Within HSE06, zincite (zinc monoxide) is found to have a lattice thermal conductivity along the most conductive direction at 300 K from the Boltzmann transport equation with HSE06 of 58.56 W/m·K.

MnWO4 (space group P2/c) (temperature: 300) was studied in HSE06 (remark: without scattering by spins), where its lattice thermal conductivity along the most conductive direction at 300 K from the Boltzmann transport equation with HSE06 equals 6.44 W/m·K, its mean lattice contribution to the thermal conductivity at 300 K with all elements monoisotopic (Boltzmann equation, HSE06) equals 4.44 W/m·K, its a-axis lattice thermal conductivity at 300 K (BTE, HSE06) equals 4.14 W/m·K, its BTE-calculated LTC along the b axis at 300 K using HSE06 equals 2.73 W/m·K and its BTE-predicted c-direction phonon thermal conductivity κ_ph at 300 K in HSE06 equals 6.39 W/m·K.